Formula & Space group & Method & Total spin moment [μB per formula unit] \\
\hline
P$_2$O$_2$ClF$_3$ & P2$_1$ & r2SCAN+rVV10 & 0.00 \\